We ran PET-OMAD-S+D3(BJ) (machine-learned potential) on SnC3 (P-4m2) (+0.8% uniaxial strain along [001]) and found that its volume is 10 A^3/atom.
When ScAl(OH)6 (Pc) is calculated with r²SCAN+rVV10, the ρ_calc is 2.47 g/cm^3, the E_hull (compound itself excluded from the hull) is 33 meV atom⁻¹ and the atomization energy per atom is 4.77 eV/atom.
When La2ScMgSb2 (P-4m2) is calculated with r²SCAN+rVV10, the maximum local magnetic moment is 0.07 μB, the magnetisation μ_0M is 0.01 T, the magnitude of the spin polarisation P at the Fermi energy is 0.0 % and the energetic preference for ferromagnetism over the lowest-lying alternative ordering is 0.0 meV per magnetic atom.
We ran a study of an altermagnet's splitting in HSE06 (with r²SCAN+U's k-mesh correction) on FeO (P2) (remark: from a coarse k-mesh) and found that its HSE06 mean altermagnetic band splitting is 0.073 eV.
We ran the Bethe-Salpeter equation (on r²SCAN's bands) on SbOBr (Pnma) and found that its BSE binding energy of the lowest singlet exciton is 0.509 eV, its E(first bright exciton) − E(S_1) is 0.000 meV, its total oscillator strength f_tot of the first bright exciton is 2.51 per nm³, its oscillator strength f of the lowest-energy bright exciton, maximized over light polarization is 7.5 per nm³ and its energy of the lowest singlet exciton relative to the lowest triplet is 455.2 meV.
When LiBa2PtO6 (Fm-3m) is calculated with DFT (r2SCAN), the ρ_calc is 7.12 g/cm^3 and the atomization energy per atom is 4.62 eV/atom.
We ran DFT-PBEsol on Cd-site Cu in Cd2HgF6 (P-3m1) (1 in 8) and found that its substitution energy is 2.8 eV.
We ran DFT (r2SCAN) on PrCuPb (P6_3/mmc) and found that its formation energy is -0.5 eV/atom.
We ran DFT (r2SCAN) on CsSbO3 (R-3) and found that its ρ_calc is 5.01 g/cm^3, its E_hull (compound itself excluded from the hull) is -9 meV atom⁻¹ and its atomization energy per atom is 4.06 eV/atom.
We ran DFT-PBEsol on NbSiC2 (P-4m2) and found that its softest optical mode frequency at q = 0 (negative if unstable) is 98.04 cm⁻¹.
We ran DFT (r2SCAN) on YScB4 (P6/mmm) and found that its formation energy is -0.8 eV/atom.
When KLuHgTe3 (Cmcm) is calculated with DFT (r2SCAN), the ρ_calc is 6.47 g/cm^3, the E_hull (compound itself excluded from the hull) is 35 meV atom⁻¹ and the atomization energy per atom is 3.16 eV/atom.
When hexagonal Na3P (P63/mmc) (+1% biaxial strain in the (0001) plane) is calculated with DFT (r2SCAN), the softest optical mode frequency at q = 0 (negative if unstable) is 73.08 cm⁻¹.
When Na2CN2 (C2/m) is calculated with the Bethe-Salpeter equation (on r²SCAN's bands), the BSE binding energy of the lowest singlet exciton is 1.295 eV, the splitting between the lowest singlet exciton and the first bright exciton is 976 meV and the energy of the lowest singlet exciton relative to the lowest triplet is 680.1 meV.
We ran DFT (r2SCAN) on LiAsTe2 (P3m1) and found that its formation energy is -0.4 eV/atom.
When K3Pb3Sn2SiH3 (P31m) is calculated with r²SCAN with spin-orbit coupling, the ΔE_valley (VBM, r2SCAN) is 0.000 meV.
When NbWMoNi (F-43m) is calculated with DFT (r2SCAN), the density of states within about 0.2 eV of the Fermi energy is 1.134 states/eV per atom, the Fermi velocity averaged over the Fermi surface is 2.788 10⁵ m/s, the G_Hill is 58.10 GPa, the Hill-averaged Young's modulus is 161.3 GPa, the single-crystal elastic constant C11 is 276.6 GPa and the single-crystal elastic constant C12 is 223.3 GPa.
When Mn2Se3 (P-6m2) is calculated with DFT (r2SCAN), the magnetisation μ_0M is 0.82 T, the magnitude of the spin polarisation P at the Fermi energy is 100 % and the energetic preference for ferromagnetism over the lowest-lying alternative ordering is 8 meV per magnetic atom.
We ran PET-OMAD-S (machine-learned potential) on ordered Sc0.5Al0.5N (P3m1) (+2.4% biaxial strain in the (0001) plane) and found that its κ_l,avg (300 K) is 58.17 W/mK, its phonon thermal conductivity perpendicular to the c-axis at 300 K is 57.61 W/mK, its lattice thermal conductivity in the c direction at 300 K is 59.27 W/mK and its κ_l,avg (300 K, no isotope scattering) is 58.19 W/mK.
We ran an independent-particle absorption spectrum (r²SCAN, shifted to HSE06's gap) on NaLiAs2 (P21/c) and found that its photon energy at which the absorption coefficient reaches 1 μm⁻¹ is 1.30 eV, its ion-clamped dielectric constant within the independent-particle approximation (IPA) is 8.83, its Δn(ω→0) in the IPA is 0.362, its long-wavelength refractive index (IPA) is 2.97, its spread in the absorption edge across light polarizations is 0.48 eV and its calculated blueshift of the optical absorption onset from the electronic band gap is 0.23 eV.
When PtNiTe2 (R3m) (+2.25% biaxial strain in the (0001) plane) is calculated with DFT (LDA), the volume is 21 A^3/atom.
When L12 PdCu3 (-0.8% biaxial strain in the (001) plane) is calculated with WC, the density of states within about 0.2 eV of the Fermi energy is 0.377 states/eV per atom.
When AuPd2Sn (P-6m2) is calculated with vdW-DF-cx (remark: doubtful: it relaxed to a cell whose proportions differ from the given one's by over 8%), the formation energy is -0.2 eV/atom.
When ThPoO4 (I4_1/a) is calculated with DFT (r2SCAN), the formation energy is -2.6 eV/atom.